DFT results

Crystal & Symmetry & Method & Remark & Net moment per formula unit [μB] \\
\hline
Sr32Mg16AlP31 & Cm & LAK & the magnetic order is undecided & 2.00 \\